Calculated properties

As1 S4 Sc4 (#87)
functional: phonons alone in r2SCAN, at 300 K
conduction-electron mean free path at 300 K calculated with r2SCAN plus any correction for spin-orbit interaction: 8.5 nm
phonon-limited electrical resistivity at 300 K: 36.74 uOhm cm

Mg1 S3 Sc2 (#164)
functional: phonons alone in r2SCAN, at 300 K
conduction-electron mean free path at 300 K calculated with r2SCAN plus any correction for spin-orbit interaction: 4.3 nm
phonon-limited electrical resistivity at 300 K: 70.18 uOhm cm